{"formula": "ThIrCl", "sg": "P4/nmm", "xc": "r2SCAN+rVV10", "cell volume V (Z = 2) [Å³]": 138.2, "volume per atom [Å³]": 23.04}
{"formula": "Ag2 Mo3 O1 Se6", "sg": "#189", "xc": "r2SCAN meta-GGA", "unit-cell volume [Å³]": 234.6, "number of atoms in the cell": 12}
{"formula": "C4 Hf1 Si2 Ti1", "sg": "#156", "xc": "GGA-PBEsol", "volume of the conventional unit cell [Å³]": 97.86, "number of formula units Z": 1, "volume per atom [Å³]": 12.23}
{"formula": "chalcopyrite cadmium germanium phosphide", "xc": "r2SCAN meta-GGA", "volume of the unit cell (Z = 4) [Å³]": 359.5, "volume per atom [Å³]": 22.47}